First-principles data

Cu3AsS4 [#31] | r²SCAN with HSE06 band edges | p type limit above valence band: -1.13 eV | n type limit below conduction band: 0.42 eV
wurtzite BeSe | r²SCAN with HSE06 band edges | p type limit above valence band: -0.89 eV | n type limit below conduction band: 1.14 eV